Simulation summary

* CsRb2I2 (space group P4/nmm): rev-vdW-DF2 cell volume V 615.9 Å³, number of atoms in the cell 10
* stannite CuZn2GaS4: DFT-PBE unit-cell volume 316.7 Å³, number of atoms in the cell 16
* Gd3Co2Sn7 (space group P-1): PBE+U cell volume V 282.7 Å³, number of atoms in the cell 12
* Cs2CdHgSb2 (space group P-6m2): DFT-r2SCAN unit cell volume (6 atoms) 245.1 Å³